Computed values

* Bi2CdHfO6 (Pc): HSE06 calculated band gap E_g 4.12 eV
* pašavaite (Pd3Pb2Te2): r²SCAN+rVV10 largest principal value of the plasma frequency tensor 3.35 eV, average basal-plane plasma frequency ω_pl 3.28 eV
* HgVO3 (P-1): r²SCAN+rVV10 density 7.09 g/cm³, energy above the lowest-energy combination of other phases -22 meV/atom, energy of cohesion 4.76 eV per atom
* calcium diazenide (C2/c): r2SCAN formation energy -0.63 eV per atom
* CuPSe (Cmc21): r2SCAN energy above the lowest-energy combination of other phases 21 meV/atom
* Na2SnBi (P4/mmm): r²SCAN+rVV10 volume 26.6 Å³/atom
* nickel carbodiimide (P63/mmc): r²SCAN+rVV10 max. AM spin splitting 0.33 eV, mean altermagnetic band splitting 0.049 eV, stabilization energy of the best altermagnetic state over the best non-altermagnetic state 8.1 meV per magnetic atom
* LiDyS2 (P63mc): r2SCAN density 4.72 g/cm³, energy above the lowest-energy combination of other phases 26 meV/atom